Calculated properties

Hf₂CoB₂ (space group P4/mbm, tetragonal) | r2SCAN meta-GGA | DOS(E_F) (with SOC): 0.32 per eV per atom | cohesive energy per atom with spin-orbit coupling (SOC): 6.54 eV/atom
ScZrSnC (space group P3̄m1, trigonal) | r2SCAN meta-GGA | DOS(E_F) (with SOC): 0.48 per eV per atom
ScIrCuSn (space group F4̄3m, cubic) | r2SCAN meta-GGA | DOS(E_F) (with SOC): 0.48 per eV per atom
Pb₂MnOsO₈ (space group Cmmm, orthorhombic) | r2SCAN meta-GGA | DOS(E_F) (with SOC): 0.16 per eV per atom